Computed values

- MoCu (R-3m): PET-OMAD-S (machine-learned potential) unit-cell volume (hexagonal axes, 6 atoms) 81.59 Å³